Calculated properties

[r2SCAN] Ti5Ge0.75Ga2.25 [No. 193], disordered solid solution: mixing enthalpy ΔH_mix = -7.6 meV atom⁻¹, Ω (regular solution model) = -0.108 eV per shared site, net magnetic spin moment μ_spin = 0.14 μ_B/atom, D_calc = 5.73 g/cm3, volume in excess of the Vegard's law prediction = -0.1 %
[r2SCAN] Al0.733Ru0.267As [F-43m], random alloy: mixing enthalpy ΔH_mix = 134.1 meV atom⁻¹, Ω (regular solution model) = 1.371 eV per shared site, net magnetic spin moment μ_spin = 0.01 μ_B/atom, D_calc = 4.53 g/cm3, volume in excess of the Vegard's law prediction = 1.0 %
[r2SCAN] LuxSc1−xVO4 (x = 0.25) [No. 141], disordered solid solution: mixing enthalpy ΔH_mix = 2.7 meV atom⁻¹, Ω (regular solution model) = 0.086 eV per shared site, D_calc = 4.45 g/cm3, volume in excess of the Vegard's law prediction = 0.1 %
[r²SCAN+rVV10] SnS1.744O0.256 [P-3m1], random alloy: mixing enthalpy ΔH_mix = 27.9 meV atom⁻¹, Ω (regular solution model) = 0.374 eV per shared site, D_calc = 4.42 g/cm3, volume in excess of the Vegard's law prediction = 3.6 %
[r2SCAN] ZrIrxPd1−xGe (x = 0.5) [No. 62], disordered solid solution: mixing enthalpy ΔH_mix = 13.8 meV atom⁻¹, Ω (regular solution model) = 0.166 eV per shared site, D_calc = 10.23 g/cm3, volume in excess of the Vegard's law prediction = -0.1 %
[r2SCAN] NiZn0.762Sc0.238Sb [F-43m], random alloy: mixing enthalpy ΔH_mix = 36.6 meV atom⁻¹, Ω (regular solution model) = 0.605 eV per shared site, D_calc = 7.62 g/cm3, volume in excess of the Vegard's law prediction = 0.8 %
[r²SCAN+U] LaV0.875Ti0.125O3 [Pnma], random alloy: mixing enthalpy ΔH_mix = -3.7 meV atom⁻¹, Ω (regular solution model) = -0.167 eV per shared site, D_calc = 6.45 g/cm3, volume in excess of the Vegard's law prediction = 0.2 %
[r2SCAN] SrHf0.625Zr0.375O3 [I4/mcm], random alloy (remark: The cell didn't keep the structure that is given, since the atoms of one kind of site moved 0.35 Å together, so its values are those of a distorted form): mixing enthalpy ΔH_mix = -3.9 meV atom⁻¹, Ω (regular solution model) = -0.083 eV per shared site, D_calc = 6.79 g/cm3, volume in excess of the Vegard's law prediction = 0.0 %
[r²SCAN+U] ZnxFe1−xCr2O4 (x = 0.25) [No. 227], disordered solid solution: mixing enthalpy ΔH_mix = 1.8 meV atom⁻¹, Ω (regular solution model) = 0.068 eV per shared site, net magnetic spin moment μ_spin = 0.43 μ_B/atom, D_calc = 5.10 g/cm3, volume in excess of the Vegard's law prediction = 0.1 %
[r2SCAN] Hf5Ge0.75Sn2.25 [No. 193], disordered solid solution: mixing enthalpy ΔH_mix = 15.5 meV atom⁻¹, Ω (regular solution model) = 0.220 eV per shared site, D_calc = 11.92 g/cm3, volume in excess of the Vegard's law prediction = 0.2 %
[r2SCAN] Ga0.933As0.067P [F-43m], random alloy: mixing enthalpy ΔH_mix = 20.3 meV atom⁻¹, Ω (regular solution model) = 0.652 eV per shared site, D_calc = 4.11 g/cm3, volume in excess of the Vegard's law prediction = -0.4 %
[r2SCAN] RuxGe1−xO2 (x = 0.25) [No. 136], disordered solid solution: mixing enthalpy ΔH_mix = 18.6 meV atom⁻¹, Ω (regular solution model) = 0.297 eV per shared site, D_calc = 6.41 g/cm3, volume in excess of the Vegard's law prediction = 0.6 %
[r2SCAN] Cd0.375Zn0.625GeP2 [I-42d], random alloy: mixing enthalpy ΔH_mix = 11.1 meV atom⁻¹, Ω (regular solution model) = 0.189 eV per shared site, D_calc = 4.33 g/cm3, volume in excess of the Vegard's law prediction = 0.1 %
[r2SCAN] CdGexSi1−xP2 (x = 0.375) [No. 122], disordered solid solution: mixing enthalpy ΔH_mix = 1.0 meV atom⁻¹, Ω (regular solution model) = 0.018 eV per shared site, D_calc = 4.19 g/cm3, volume in excess of the Vegard's law prediction = 0.0 %
[r2SCAN] GexIr1−xO2 (x = 0.25) [No. 136], disordered solid solution: mixing enthalpy ΔH_mix = 28.3 meV atom⁻¹, Ω (regular solution model) = 0.453 eV per shared site, D_calc = 10.41 g/cm3
[r²SCAN+rVV10] InxGa1−xSe (x = 0.5) [No. 187], disordered solid solution: mixing enthalpy ΔH_mix = 13.0 meV atom⁻¹, Ω (regular solution model) = 0.104 eV per shared site, D_calc = 5.27 g/cm3, volume in excess of the Vegard's law prediction = 0.3 %